Calculated properties

* Ni2Bi3 (space group R-3c): r2SCAN ΔE_hull 34 meV per atom, cohesive energy per atom 3.20 eV/atom, density of states at the Fermi level 0.55 per eV per atom, bare linear specific-heat coefficient γb 6.45 mJ/(mol K²), ρ_calc 11.15 g/cm3, formation energy per atom including spin-orbit coupling 0.086 eV/atom
* Ca3Cu3Zn (space group C2/m, no. 12): r2SCAN ΔE_hull 13 meV per atom, cohesive energy per atom 2.92 eV/atom, density of states at the Fermi level 0.50 per eV per atom, bare linear specific-heat coefficient γb 8.26 mJ/(mol K²), ρ_calc 4.08 g/cm3
* NbB4 (space group P63/mmc, no. 194): r2SCAN lowest zone-center optical phonon frequency (negative if imaginary) 128.9 cm^-1, average linear CTE at 300 K 5.152 ppm/°C, Grüneisen γ(300 K) 1.303, isobaric heat capacity at 300 K 78.00 J/(mol K), entropy at 298.15 K 56.20 J/(mol K)
* SrCaZn2Bi4 (space group I4mm, no. 107): r²SCAN+rVV10 ΔE_hull 33 meV per atom, cohesive energy per atom 2.71 eV/atom, density of states at the Fermi level 0.17 per eV per atom, bare linear specific-heat coefficient γb 3.12 mJ/(mol K²), ρ_calc 8.05 g/cm3, formation energy per atom including spin-orbit coupling -0.484 eV/atom
* Ho2CdGe2 (space group P4/mbm): r2SCAN ΔE_hull 0.0 meV per atom, density of states at the Fermi level 0.28 per eV per atom, bare linear specific-heat coefficient γb 3.30 mJ/(mol K²), ρ_calc 8.94 g/cm3
* Mg8Pt2Cu (space group Immm): r2SCAN ΔE_hull 57 meV per atom, cohesive energy per atom 3.05 eV/atom, density of states at the Fermi level 0.34 per eV per atom, bare linear specific-heat coefficient γb 8.7 mJ/(mol K²), ρ_calc 5.36 g/cm3, formation energy per atom including spin-orbit coupling -0.407 eV/atom
* Co4Ni3 (space group I4/mmm, no. 139): PBEsol+DMFT coefficient of the T-linear term in the electronic heat capacity 135.87 mJ/(mol K²)
* LaAl3Ge (space group I4mm, no. 107): r2SCAN ΔE_hull 56 meV per atom, cohesive energy per atom 4.14 eV/atom, density of states at the Fermi level 0.32 per eV per atom, bare linear specific-heat coefficient γb 3.80 mJ/(mol K²), ρ_calc 4.69 g/cm3
* CaZnPF (space group P4/nmm): r2SCAN constant-volume heat capacity (Cv, 50 K) 18.8 J/(mol K), constant-volume heat capacity (Cv, 100 K) 50.8 J/(mol K), constant-volume heat capacity (Cv, 200 K) 81.2 J/(mol K), constant-volume heat capacity (Cv, 298 K) 90.4 J/(mol K), constant-volume heat capacity (Cv, 600 K) 97.2 J/(mol K), constant-volume heat capacity (Cv, 1000 K) 98.8 J/(mol K)
* amorphous P14Se86: r²SCAN+rVV10 (remark: a learned potential made the glass) vibrational entropy at 300 K 5.03 k_B per atom, ZPVE 28.5 meV per atom
* Ce2UNpN4 (space group P2/m, no. 10): r2SCAN ΔE_hull 0.0 meV per atom, cohesive energy per atom 6.26 eV/atom, density of states at the Fermi level 0.79 per eV per atom, bare linear specific-heat coefficient γb 14.88 mJ/(mol K²), ρ_calc 10.81 g/cm3, formation energy per atom including spin-orbit coupling -1.663 eV/atom
* URu6P4 (space group P-6m2): r2SCAN ΔE_hull 0.0 meV per atom, cohesive energy per atom 5.93 eV/atom, density of states at the Fermi level 0.63 per eV per atom, bare linear specific-heat coefficient γb 16.4 mJ/(mol K²), ρ_calc 10.47 g/cm3, formation energy per atom including spin-orbit coupling -0.767 eV/atom
* scheelite-type ScVO4 (space group I41/a): a learned potential, harmonic, at constant volume, on a structure that the potential relaxed and DFT didn't harmonic heat capacity at 298 K by a learned potential 108.0 J/(mol K)
* V3Co7 (space group C2/m): r2SCAN ΔE_hull 83 meV per atom, cohesive energy per atom 4.72 eV/atom, density of states at the Fermi level 0.69 per eV per atom, bare linear specific-heat coefficient γb 16.4 mJ/(mol K²), ρ_calc 8.57 g/cm3
* Ru2Al3 (space group I4/mmm), -4.5% biaxial strain in the (110) plane: PBEsol+DMFT coefficient of the T-linear term in the electronic heat capacity 2.885 mJ/(mol K²)
* Ca3Co4Sn13 (space group Pm-3n): r2SCAN ΔE_hull 53 meV per atom, cohesive energy per atom 3.57 eV/atom, density of states at the Fermi level 0.54 per eV per atom, bare linear specific-heat coefficient γb 25.4 mJ/(mol K²), ρ_calc 7.21 g/cm3, formation energy per atom including spin-orbit coupling -0.193 eV/atom
* ZrV2O5 (space group Cmcm, no. 63): PET-OMat, harmonic, at constant volume, on a structure that the potential relaxed and DFT didn't harmonic heat capacity at 298 K by a learned potential 154.4 J/(mol K)
* NdAgAs2 (space group P4/nmm, no. 129): r2SCAN ΔE_hull 12 meV per atom, density of states at the Fermi level 0.21 per eV per atom, bare linear specific-heat coefficient γb 2.00 mJ/(mol K²), ρ_calc 7.68 g/cm3
* K3(B12H12)Br (space group R-3m, no. 166): r2SCAN S_vib(50 K) 62 J/(mol K), S_vib(100 K) 143 J/(mol K), S_vib(200 K) 252 J/(mol K), S_vib(298 K) 350 J/(mol K), S_vib(600 K) 624 J/(mol K), S_vib(1000 K) 899 J/(mol K)
* ZrTa3Si2 (space group Fmm2, no. 42): r2SCAN ΔE_hull 62 meV per atom, cohesive energy per atom 7.12 eV/atom, density of states at the Fermi level 0.55 per eV per atom, bare linear specific-heat coefficient γb 7.86 mJ/(mol K²), ρ_calc 11.42 g/cm3, formation energy per atom including spin-orbit coupling -0.643 eV/atom
* Pd4ZnAl (space group Pnma, no. 62): r2SCAN ΔE_hull 37 meV per atom, cohesive energy per atom 4.19 eV/atom, density of states at the Fermi level 0.35 per eV per atom, bare linear specific-heat coefficient γb 4.98 mJ/(mol K²), ρ_calc 9.95 g/cm3
* La2Ir2In (space group Immm): r2SCAN ΔE_hull 42 meV per atom, cohesive energy per atom 5.64 eV/atom, density of states at the Fermi level 0.69 per eV per atom, bare linear specific-heat coefficient γb 8.15 mJ/(mol K²), ρ_calc 10.87 g/cm3, formation energy per atom including spin-orbit coupling -0.732 eV/atom
* Ta2V4C3S3 (space group C2/c): r2SCAN ΔE_hull 128 meV per atom, cohesive energy per atom 6.39 eV/atom, density of states at the Fermi level 0.51 per eV per atom, bare linear specific-heat coefficient γb 14.5 mJ/(mol K²), ρ_calc 7.81 g/cm3, formation energy per atom including spin-orbit coupling -0.860 eV/atom
* Co4Ni, (110)-oriented film, ~8 Å slab cut parallel to the {210} planes of the cubic parent structure: PBEsol+DMFT coefficient of the T-linear term in the electronic heat capacity 124.95 mJ/(mol K²)
* PdSn4 phase: r2SCAN relative volume change upon formation from the pure elements -3.63 %, heat of formation (ΔH_form) -121.0 kJ/mol, energy above competing phases 0.305 kJ/mol, Young modulus 69.3 GPa, modulus of hydrostatic compression 65 GPa, modulus of rigidity 26 GPa
* Y3Ag (space group Pnma, no. 62): r2SCAN ΔE_hull 33 meV per atom, cohesive energy per atom 3.94 eV/atom, density of states at the Fermi level 0.64 per eV per atom, bare linear specific-heat coefficient γb 6.04 mJ/(mol K²), ρ_calc 5.34 g/cm3
* Pt3Cu2ZnH2 (space group P4/mmm), temperature: 300: self-consistent phonons (a learned potential corrected by r²SCAN, on DFT's structure as the potential relaxed it when warm) S_vib (300 K, SCPH, r2SCAN-corrected MLIP) 245.6 J/(mol K), temperature above which the structure is dynamically stable by SCPH with a machine-learning potential corrected to r2SCAN 0.0 K, degree of anharmonicity σ at 300 K from SCPH with a machine-learned potential corrected to r2SCAN, neglecting zero-point vibrations 0.35
* Ni5S7O (space group Cm, no. 8): PBEsol+DMFT coefficient of the T-linear term in the electronic heat capacity 24.04 mJ/(mol K²)
* Nb2Cr4Ga3C3 (space group C2/c, no. 15): r2SCAN ΔE_hull 14 meV per atom, cohesive energy per atom 5.12 eV/atom, density of states at the Fermi level 0.62 per eV per atom, bare linear specific-heat coefficient γb 17.4 mJ/(mol K²), ρ_calc 7.27 g/cm3
* YScP2 (space group R-3m, no. 166): PET-OMAD-S (machine-learned potential) lowest zone-center optical phonon frequency (negative if imaginary) 170.9 cm^-1, average linear CTE at 300 K 10.54 ppm/°C, linear thermal expansion coefficient perpendicular to the c axis at 300 K 11.45 ppm/°C, linear expansion coefficient α∥c at 300 K 8.712 ppm/°C, Grüneisen γ(300 K) 1.553, isobaric heat capacity at 300 K 91.08 J/(mol K)
* KTe3O6F (space group R-3, no. 148): r2SCAN constant-volume heat capacity (Cv, 50 K) 58 J/(mol K), constant-volume heat capacity (Cv, 100 K) 119 J/(mol K), constant-volume heat capacity (Cv, 200 K) 188 J/(mol K), constant-volume heat capacity (Cv, 298 K) 223 J/(mol K), constant-volume heat capacity (Cv, 600 K) 258 J/(mol K), constant-volume heat capacity (Cv, 1000 K) 268 J/(mol K)
* Ta3W (space group Cmcm, no. 63): r2SCAN ΔE_hull 19 meV per atom, cohesive energy per atom 8.00 eV/atom, density of states at the Fermi level 0.89 per eV per atom, bare linear specific-heat coefficient γb 8.44 mJ/(mol K²), ρ_calc 17.33 g/cm3, formation energy per atom including spin-orbit coupling -0.042 eV/atom